TiNbAu (P-3m1) by r2SCAN => volume of the conventional unit cell 101.6 Å³, number of atoms in the cell 6